Computed values

* Fe7AlB6 (Pmma): DFT-r2SCAN largest atomic moment 2.86 μB, magnetisation 1.34 T, size of the spin polarisation at Fermi level 23 %, lead of parallel spins over the best other order 6 meV per magnetic atom
* Na2MgRhO4 (P2/m, #10): DFT-r2SCAN volume 10.6 Å³ per atom
* Na3NdAc2Se6 (C2/m, #12): DFT-HSE06 (remark: 4f levels left out) calculated least direct gap 2.99 eV, calculated band gap with spin-orbit coupling 2.75 eV, calculated least direct gap with spin-orbit coupling 2.91 eV
* PuO3 (C2/c, #15): DFT-r2SCAN volume 16.8 Å³ per atom
* two-layer Ta3SBr7 slab: r2SCAN+rVV10 work of separation 0.257 J/m², shear stiffness 13.0 GPa/nm, gap between the layers' outermost nuclei 2.914 Å
* Fe5S8 (P4332, #212): r2SCAN+rVV10 net moment 0.35 μB per atom
* Ba3NiIr2O9 (P63/mmc, #194), neutral oxygen-site vacancy (V(O)): DFT-r2SCAN change of the net moment by a vacancy -2 μB
* Nd4RuAl (F-43m, #216): r2SCAN+rVV10 bulk modulus 60 GPa